First-principles data

formula & functional & remark & Cahill minimum lattice thermal conductivity at 300 K [W/m-K] & high-temperature minimum thermal conductivity (Cahill model) [W/m-K] & longitudinal sound velocity [km s⁻¹] & transverse sound velocity v$_t$ [km s⁻¹] \\
\hline
amorphous Ge29In14Se40Te17 & r2SCAN+rVV10 & a learned potential made the glass; its conductivities tend to be high & 0.31 & 0.32 & 2.58 & 1.43 \\
amorphous Al$_{0.95}$Si$_{0.05}$O$_{1.053}$N$_{0.315}$ & r2SCAN+rVV10 & a learned potential made the glass & 1.5 & 2.0 & 8.34 & 4.70 \\
amorphous Hf77Ti12Si11 oxide & r2SCAN+rVV10 & a learned potential made the glass & 0.94 & 1.0 & 4.93 & 2.54 \\
amorphous Si$_{43}$N$_{31}$H$_{26}$ (density 1.986 g/cm³) & r2SCAN+rVV10 & a learned potential made the glass & 1.2 & 1.4 & 6.82 & 4.11 \\